Calculated properties

| crystal | space group | theory | volume [Å^3/atom] |
|---|---|---|---|
| lanthanum nickel iridium oxide (LaNiIrO6) | P312 | r2SCAN+U | 13.0 |